Mg3Zn3S2Te4 [Cm] by PBEsol+U => conventional cell volume (24 atoms) 642.0 Å³, volume per atom 26.75 Å³
NbPd2Pt [I4/mmm] by r2SCAN => conventional cell volume 123.3 Å³, number of formula units Z 2
Cd2Zn4S5Se [R3m, No. 160] by vdW-DF3-opt1 => conventional cell volume (hexagonal axes) 779.6 Å³, number of atoms in the cell 36
GeSi3 [P-4m2] by PBEsol => conventional cell volume (4 atoms) 82.56 Å³